{"formula": "Ti9V2Co2NiC11", "sg": "P4/mmm, No. 123", "case": "double counting: fixed, bands: pbesol, kelvin: 600", "xc": "PBEsol+DMFT at 600 K with a fixed double counting, paramagnetic", "calculated paramagnetic-phase band gap from dynamical mean-field theory [eV]": 0.0, "m*/m_band (DMFT)": 2.64, "electronic specific heat coefficient γ per formula unit from dynamical mean-field theory [mJ/(mol K²)]": 82.1, "maximum single-axis long-lived local moment of the paramagnetic phase from DMFT [Bohr magnetons]": 0.96, "highest DMFT-calculated instantaneous local moment along the quantization axis [Bohr magnetons]": 1.74}
{"formula": "tetragonal PbTiO3", "sg": "P4mm, No. 99", "xc": "r2SCAN", "remark": "signs depend on the cell's orientation", "piezoelectric modulus e15 [C/m2]": 3.12, "piezoelectric modulus e31 [C/m2]": 1.54, "piezoelectric modulus e33 [C/m2]": 2.61, "measured": "piezoelectric coefficient e15 = 3.92 C/m² (tetragonal, single crystal, Brillouin scattering), piezoelectric coefficient e31 = 2.1 C/m² (tetragonal), piezoelectric coefficient e33 = 6.5 C/m² (tetragonal, poled ceramic with small amounts of dopants)"}
{"formula": "CdPb2SnTe4", "sg": "P2/m, No. 10", "xc": "PBEsol", "calculated VBM–CBM gap [eV]": 0.00}
{"formula": "film of AlAs(100) on MgGeP2(001), fit 2", "xc": "HSE06", "remark": "not checked against measurements", "Ev(AlAs) - Ev(MgGeP2) [eV]": 0.12, "Ec(AlAs) - Ec(MgGeP2) [eV]": 0.01}
{"formula": "Pt3Sb", "sg": "Cmmm, No. 65", "xc": "r2SCAN", "plasma frequency [eV]": 4.09, "rms band velocity at the Fermi level [×10⁵ m/s]": 4.25, "λ × ρ0 [×10⁻¹⁶ Ω m²]": 13.7, "lowest Drude plasma frequency [eV]": 3.96, "largest principal value of ωp [eV]": 4.17, "ρλ along the most favorable axis [×10⁻¹⁶ Ω m²]": 12.4}
{"formula": "Sr2CaMoO6", "sg": "P21/c", "case": "Sr on Ca's site, in the growth that favours it most", "xc": "r²SCAN with HSE06 band edges", "remark": "further charges may be stable", "defect formation energy with EF halfway between the VBM and CBM [eV]": 0.34}
{"formula": "BaSr2SnO5", "sg": "Immm, No. 71", "xc": "r2SCAN", "stiffness matrix element C11 [GPa]": 213, "stiffness matrix element C12 [GPa]": 44.6, "stiffness matrix element C13 [GPa]": 71.2, "stiffness matrix element C22 [GPa]": 200, "stiffness matrix element C23 [GPa]": 58.1, "stiffness matrix element C33 [GPa]": 226}
{"formula": "Cs3NbO4", "sg": "I-42m, No. 121", "case": "using the Rb3NbO4 cell parameters", "xc": "r2SCAN", "CBM effective mass [m0]": 0.48}
{"formula": "NbAs(101)/GdVO4(100)", "xc": "r²SCAN+rVV10", "remark": "this method failed a lab check: work of separation", "work of separation per unit area [J/m^2]": 1.34}
{"formula": "amorphous B2O3–CaO–Al2O3 (40.6 mol% B2O3, 55.1 mol% CaO, 4.3 mol% Al2O3)", "xc": "r²SCAN+rVV10", "remark": "a learned potential made the glass", "harmonic heat capacity at 100 K [J g⁻¹ K⁻¹]": 0.319, "harmonic heat capacity at 150 K [J g⁻¹ K⁻¹]": 0.482, "harmonic heat capacity at 200 K [J g⁻¹ K⁻¹]": 0.610, "harmonic heat capacity at 250 K [J g⁻¹ K⁻¹]": 0.715, "harmonic heat capacity at 300 K [J g⁻¹ K⁻¹]": 0.803, "harmonic heat capacity at 400 K [J g⁻¹ K⁻¹]": 0.936}
{"formula": "ErMn4Al8", "sg": "I4/mmm", "xc": "r2SCAN", "erbium 5d occupation number per atom": 2.4, "occupied Er 5d band center relative to the Fermi level [eV]": -2.53, "manganese 3d occupation number per atom": 5.9, "occupied Mn 3d band center relative to the Fermi level [eV]": -2.38, "aluminum 3p occupation number per atom": 2.3, "occupied Al 3p band center relative to the Fermi level [eV]": -3.66}
{"formula": "AgCu2PSe4", "sg": "I-42m, No. 121", "xc": "r2SCAN", "hole effective mass in the ab plane [m0]": 0.62, "effective mass of holes in the c direction [m0]": 0.45}
{"formula": "LuMo6S8", "sg": "R-3", "xc": "r2SCAN", "stiffness matrix element C11 [GPa]": 132, "stiffness matrix element C12 [GPa]": 56.8, "stiffness matrix element C13 [GPa]": 74.0, "stiffness matrix element C33 [GPa]": 254, "stiffness matrix element C44 [GPa]": 57.9, "stiffness matrix element C14 [GPa]": 21.7}
{"formula": "CrRh", "sg": "Pmma, No. 51", "xc": "r2SCAN", "mean atomic volume [Å³/atom]": 12.7}
{"formula": "H-terminated diamond(100) covered by ZrGe", "xc": "r²SCAN with HSE06 band edges", "remark": "this method failed its lab check", "electron injection barrier [eV]": 4.68, "hole injection barrier [eV]": 0.62}
{"formula": "wurtzite CdS", "sg": "P63mc", "xc": "PET-OMAD-S (machine-learned potential)", "frequency of the lowest Γ-point optical mode (negative values denote imaginary frequencies) [cm-1]": 41.45}